First-principles data

Calculations on B2CaNi2 (C2/c) with r2SCAN yield an elastic stiffness C44 of 84.5 GPa, an elastic stiffness C55 of 80.9 GPa, an elastic stiffness C66 of 67.6 GPa, an elastic stiffness C15 of -1.2 GPa, an elastic stiffness C25 of -17.4 GPa and an elastic stiffness C35 of 4.7 GPa.
With r2SCAN, we obtain for the (100) surface plane of CuNi3 (P4/mmm) (top layer a half-occupied layer of NiCu, then 2 Ni) an average surface stress (fxx + fyy)/2 (positive in tension) of 1.6 N/m.
With r2SCAN, we obtain for La2Pt4Zn3Ge (P-4m2) a real dielectric function ε1(633 nm) of -3.1 and an absorptive part ε2 of the complex permittivity for 633 nm light of 16.
With r2SCAN+U, we obtain for Ce4O10W (I4/m) an energy above hull (E_hull) of 116 meV atom⁻¹ and a ρ of 7.86 g/cm^3.
With HSE06, we obtain for V_{N} in amorphous AlN (site-to-site average) (remark: this method missed its lab check in oxides; a learned potential made the glass; only 3 of 6 sites gave a value; often inside a band) an ε_vert(0→-1) − E_VBM of 3.87 eV and a vertical transition level (0 → -1), depth below the conduction band minimum of -0.27 eV.
Calculations on CsNa2Cd2F7 (I4/mmm) with r2SCAN yield a hole eff. mass (ab plane) of 0.77 m_e.
With r2SCAN, we obtain for BiCu3S4 (Pmn21) an elastic stiffness C11 of 100 GPa, an elastic stiffness C12 of 60.8 GPa, an elastic stiffness C13 of 60.3 GPa, an elastic stiffness C22 of 95.8 GPa, an elastic stiffness C23 of 59.2 GPa and an elastic stiffness C33 of 116 GPa.
With r2SCAN, we obtain for Na2ErWO4(PO4) (Ibca) an electric field gradient Vzz at Na of -1.63 ×10²¹ V/m², a quadrupole asymmetry parameter for sodium of 0.44, a magnitude of e²qQ/h at the Na site of 4.10 MHz, a highest Na NQR frequency of 2.12 MHz, an electric field gradient Vzz at W of -10.6 ×10²¹ V/m² and a quadrupole asymmetry parameter for tungsten of 0.86.
With DD-RSH-CAM, we obtain for V_{O} in BaGe2O5 (Cmce) (Wyck. 8e, frac. coords [0.25, 0.25, 0.25]) (remark: further charges may be stable) an E(2+/0) - E_VBM of 4.47 eV and an E_CBM - E(2+/0) of 1.04 eV.
With r2SCAN+rVV10 shifted to the HSE06 gap, we obtain for Rb3SeTe (P-6) a refractive index at 589 nm (E ⊥ c) of 2.01 and an index of refraction along c at a wavelength of 589 nm of 2.21.
With r2SCAN+rVV10, we obtain for TiAl3 (001) [I4/mmm]/Ir (100) [Fm-3m], fit 2 a work of separation W_sep of 5.92 J/m2, a shortest nearest-neighbour distance across the interface of 2.36 Å and a V_CPD of -1.37 eV.
With r2SCAN, we obtain for Ca2CoH6Li (Fm-3m) a density of states effective mass for electrons of 9.0 m_e, an effective density of states for electrons at room temperature of 6.8e+20 cm^-3, a CB1–CB2 separation within the CBM spin channel of 0.00 eV, a hole effective mass mh* of 0.70 m_e, a valence band DOS mass of 1.1 m_e and a NV (300 K) of 2.7e+19 cm^-3.
Calculations on double perovskite LiO6OsSm2 with r2SCAN yield an electron effective mass me* at 21° to [101] of 2.5 m_e, an electron effective mass along the b axis of 4.4 m_e and an electron effective mass me* at 14° to [10−1] of 5.9 m_e.
With r2SCAN+D3(BJ), we obtain for C22H32Se4 (P-1) a ρ of 1.880 g/cm^3, a nearest-neighbor distance averaged over all atoms of 1.187 Å, a unit-cell edge length a of 6.127 Å, a b-axis lattice constant of 6.477 Å, a c-axis length of 14.52 Å and an avg. NN distance at the Se site (2 neighbors) of 1.895 Å.
Calculations on F6In2Mn (P-1) with r2SCAN+U yield a ΔE to next VB (same spin) of 0.21 eV.
Calculations on Mn8NbSc3 (P1) with r2SCAN yield an average net Bader charge per Sc atom of 1.44 e, an average net Bader charge per Nb atom of 0.33 e and an average net Bader charge per Mn atom of -0.58 e.
Calculations on BaCuIn4 (Pmma) with r2SCAN yield a perceptual lightness L* of 87, a colour parameter a* of -1, a b* of -1 and a chroma in the CIE L*a*b* colour space of 2.
With PBEsol, we obtain for BiP5Y6 (C2/m) a ΔEf of -1.51 eV per atom.
With rev-vdW-DF2, we obtain for Sb8S3 (R-3m) a ρ of 5.79 g/cm^3 and a density of states at the Fermi energy of 0.06 per eV per atom.
With r2SCAN+U, we obtain for GeHfMoO6 (P42nm) an average volume of hafnium atoms by Bader partitioning of 9.8 Å³, an average volume of germanium atoms by Bader partitioning of 6.2 Å³, an average volume of molybdenum atoms by Bader partitioning of 10.6 Å³ and an average volume of oxygen atoms by Bader partitioning of 12.2 Å³.
With r2SCAN, we obtain for Al6Ca2Sr (P6/mmm) a ρλ product along the least favorable axis of 20.2 ×10⁻¹⁶ Ω m².
Calculations on gamma-Zr(H2PO4)(PO4)·2H2O with r2SCAN+rVV10 yield a number of electrons in occupied 4d states per Zr atom of 1.7, a centroid of the occupied Zr 4d PDOS (E_VBM = 0) of -3.83 eV, a number of electrons in occupied 1s states per H atom of 0.4, a centroid of the occupied H 1s PDOS (E_VBM = 0) of -6.62 eV, a number of electrons in occupied 3p states per P atom of 1.0 and a centroid of the occupied P 3p PDOS (E_VBM = 0) of -5.14 eV.
Calculations on Na2O12Se4Zn3 (C2/c) (single point on the r2SCAN geometry) with G₀W₀@r2SCAN, plus r2SCAN's shift by spin-orbit coupling yield a computed electronic band gap of 6.34 eV.
Calculations on AsCoMo (Pnma) with r2SCAN yield a Mo magnetic moment of -0.46 μB and a Co magnetic moment of 0.72 μB.